First-principles data

Crystal	Space group	Method	Result
Nb₆C₅N	P3̄1m, no. 162	r²SCAN	unit cell volume 133.3 Å³; number of formula units Z 1
AgY₂KS₄	R3m, no. 160	r²SCAN	unit cell volume (hexagonal axes, 24 atoms) 591.4 Å³
VZrTiN3	I4mm	GGA-PBE	unit cell volume 125.0 Å³; number of formula units Z 2
ilmenite-type zinc metastannate	R3̄, no. 148	r²SCAN	unit cell volume (hexagonal axes) 343.8 Å³; number of atoms in the cell 30